compound; symmetry; theory; result
Pb3HgTe4; P4/mmm; vdW-DF-cx; "unit cell volume (8 atoms) 261.8 Å³; volume per atom 32.72 Å³"
GeSi7; Amm2; PET-OMat-S (machine-learned potential); "unit cell volume 332.3 Å³; number of formula units Z 2; volume per atom 20.77 Å³"
Zr7Ge(P2O7)8; P-1; PBE0; "unit cell volume 1154 Å³; number of formula units Z 1"
LiZnSO4F; C2/c; BEEF-vdW; "unit cell volume 384.6 Å³; number of formula units Z 4"
Li2B2S5; Cmcm; r2SCAN meta-GGA; "unit cell volume 713.9 Å³; number of formula units Z 4"
Mn3Ga; P63/mmc; SevenNet-0 (machine-learned potential); unit cell volume (Z = 2) 95.68 Å³
CuMn2NbO6; R3; r2SCAN+rVV10; "unit cell volume (hexagonal axes) 319.7 Å³; number of formula units Z 3"
ordered Ta0.5Nb0.5Co2; F-43m; DFT (PBEsol); "unit cell volume (24 atoms) 294.5 Å³; volume per atom 12.27 Å³"
AgMn2InTe4; I-42m; DFT (PBEsol); "unit cell volume 492.0 Å³; number of formula units Z 2"
Hg3Se2Te; P3m1; MS-B86bl; "unit cell volume 190.6 Å³; number of formula units Z 1; volume per atom 31.77 Å³"
Ba2TlPCl2; P-6m2; r2SCAN meta-GGA; "unit cell volume (6 atoms) 209.1 Å³; volume per atom 34.85 Å³"
SnCd4S3Se2; R3m; r2SCAN meta-GGA; "unit cell volume (hexagonal axes) 846.0 Å³; number of atoms in the cell 30; volume per atom 28.20 Å³"
Nb6AlSn; Pm-3; r2SCAN+rVV10; "unit cell volume 145.2 Å³; number of formula units Z 1"
CoFe; R-3m; DFT (PBEsol); "unit cell volume (hexagonal axes, 6 atoms) 64.93 Å³; volume per atom 10.82 Å³"
rock-salt sodium bromide; Fm-3m; DFT (PBE); unit cell volume (8 atoms) 219.7 Å³
C12H10ClNO2Ru; P-1; r2SCAN+rVV10; "unit cell volume 535.7 Å³; number of formula units Z 2"
V2CrMn; P4/mmm; DFT-LDA; "unit cell volume 45.44 Å³; number of atoms in the cell 4; volume per atom 11.36 Å³"
Sc3YGaN5; R3m; DFT (PBE); unit cell volume (hexagonal axes, Z = 3) 353.1 Å³
dicesium disulfide (Cs2S2); Immm; r2SCAN+rVV10; "unit cell volume (8 atoms) 331.8 Å³; volume per atom 41.47 Å³"
Cu2Au3Sn; Cmmm; HSE06 hybrid DFT; "unit cell volume 200.0 Å³; number of atoms in the cell 12"
mercury sulfide (HgS); P63mc; Stillinger-Weber (force field); "unit cell volume 301.6 Å³; number of formula units Z 6"
Mn2FeTe3; R-3c; CHGNet 0.3.0 (machine-learned potential); "unit cell volume (hexagonal axes) 744.4 Å³; number of formula units Z 6"
Cu2RuGa; P4/mmm; r2SCAN meta-GGA; "unit cell volume 50.96 Å³; number of formula units Z 1"
ordered GaP0.75As0.25; Pmm2; SevenNet-l3i5 (machine-learned potential); "unit cell volume 171.6 Å³; number of atoms in the cell 8"
Ra4TiSi3O12; Pm; HSE06 hybrid DFT; "unit cell volume 319.4 Å³; number of formula units Z 1"
Sr2Ni3O8; R-3m; r2SCAN+rVV10; unit cell volume (hexagonal axes, Z = 3) 470.0 Å³
Zr2O; P-3m1; revTPSS; "unit cell volume 47.95 Å³; number of atoms in the cell 3"
La4CoBi2; I4/mmm; SevenNet-l3i5 (machine-learned potential); "unit cell volume (14 atoms) 470.9 Å³; volume per atom 33.64 Å³"
CoSb3C8N8H20F24; P1; r2SCAN+rVV10; "unit cell volume 663.7 Å³; number of atoms in the cell 64"
pyrite-type palladium diselenide; -; DFT (PBE); "unit cell volume 246.2 Å³; number of atoms in the cell 12"
mercury(II) orthoborate (Hg3(BO3)2); C2/m; DFT (PBEsol); "unit cell volume 315.3 Å³; number of atoms in the cell 22"
MnAu2F8; P21/c; PBE+U; "unit cell volume 360.4 Å³; number of formula units Z 2; volume per atom 16.38 Å³"